RuP2(101) [Pnnm] on a LiI(100) [Fm-3m] substrate was studied in r2SCAN+rVV10 with HSE06 band edges, where its valence offset (film less substrate) equals 1.59 eV and its conduction offset (film less substrate) equals -2.33 eV. NaBr(100) [Fm-3m] on a ZnIn2Se4(001) [I-4] substrate, fit 2 was studied in r2SCAN+rVV10 with HSE06 band edges, where its valence offset (film less substrate) equals -1.95 eV and its conduction offset (film less substrate) equals 1.57 eV. Within r2SCAN+rVV10 with HSE06 band edges, NaBr(100) [Fm-3m] on an AuI(001) [P42/ncm] substrate is found to have a valence offset (film less substrate) of -1.66 eV and a conduction offset (film less substrate) of 1.57 eV. Within r2SCAN+rVV10 with HSE06 band edges, BaNiO3(11-20) [P63/mmc] on a CaO(100) [Fm-3m] substrate is found to have a valence offset (film less substrate) of -1.34 eV and a conduction offset (film less substrate) of -3.45 eV. C2/m HgCdO2(11-1) on C2/m MgMoO4(010) was studied in r2SCAN+rVV10 with HSE06 band edges, where its valence offset (film less substrate) equals 1.43 eV and its conduction offset (film less substrate) equals -1.84 eV. Within r2SCAN+rVV10, InGaAs2(112) [P-4m2] [zincblende (110)] on a CdSnP2(110) [I-42d] substrate, fit 2 (remark: not checked against measurements) is found to have a valence offset (film less substrate) of 0.37 eV and a conduction offset (film less substrate) of -0.23 eV. ZnGa2O4(100) [Fd-3m] on a ZrO2(001) [P42/nmc] substrate was studied in r2SCAN+rVV10 with HSE06 band edges, where its valence offset (film less substrate) equals -0.109 eV and its conduction offset (film less substrate) equals -1.38 eV. SrCN2(11-20) [R-3m] on a Cu2ZnGeSe4(101) [I-42m] substrate was studied in r2SCAN+rVV10 with HSE06 band edges, where its valence offset (film less substrate) equals -1.59 eV and its conduction offset (film less substrate) equals 2.03 eV.